Calculated properties

* KLiMgO2 (C2/m): GGA-PBEsol ΔH_f -1.97 eV per atom
* ZrCs2Ge2O7 (C2/c): r²SCAN energy above the hull (EAH) 0.0 meV atom⁻¹, cohesive energy 5.29 eV per atom, density 5.17 g/cm³